First-principles data

When Ga3Co4Mn [R-3m] is calculated with optB86b-vdW (remark: other calculations of this phase find no net moment), the magnetic moment is 4.57 μB/formula unit.

When CoBe3RbF9 [P-6c2] is calculated with DFT (r2SCAN) (remark: another spin order may be lower), the net magnetic moment is 3.00 μB/formula unit.

When CrFeAsO5 [C2/c] is calculated with PBE+U, the magnetic moment is 0.00 μB per formula unit.

When Ti8C2N3 [C2/m] is calculated with DFT (r2SCAN), the magnetic moment is 0.00 μB/formula unit.

We ran DFT (r2SCAN) on VFeCoPt [Pmmm] and found that its total spin moment is 1.87 μB/formula unit.

We ran r2SCAN+rVV10 on Ag2RbPS4 [I-42m] and found that its net moment is 0.00 μB/formula unit.

We ran DFT (LDA) on CoRuMn2Ge2 [P-6m2] (remark: another spin order may be lower) and found that its net moment per formula unit is 5.19 μB.

When Sc2MnO4 [Fd-3m] is calculated with r2SCAN+U, the net moment is 0.00 μB/formula unit.